Simulation summary

Mg3MnScN4 (P21/m); r²SCAN; unit-cell volume 219.2 Å³; number of formula units Z 2
ZrAuGe<sub>2</sub> (P4/nmm, #129); mBEEF (remark: doubtful: the cell isn't fully relaxed); cell volume (8 atoms) 140.4 Å³
chalcopyrite CuGaTe<sub>2</sub> (I-42d, #122); PBE; unit-cell volume (Z = 4) 464.4 Å³
Cu<sub>2</sub>GeTe<sub>2</sub>Se (Cmc2<sub>1</sub>, #36); r²SCAN; unit cell volume (Z = 4) 600.7 Å³